DFT results

the study of a defect (r2SCAN, along one configuration coordinate) gives a silicon dopant on a vanadium site in AlV$_{3}$O$_{9}$ (C2/c) a total Huang-Rhys (HR) factor of the defect centre of 10.2 and a room-temperature spectral width of the acceptor emission of 0.61 eV.